Calculated properties

DFT-r2SCAN run on Ge2K3Nb3O13 [P-62m] finished: abs(CQ) for Nb = 45.7 MHz, highest-frequency Nb NQR line = 7.60 MHz
DFT-r2SCAN run on BaPt2In [P63/mmc] finished: abs(CQ) for In = 405 MHz, highest-frequency In NQR line = 67.5 MHz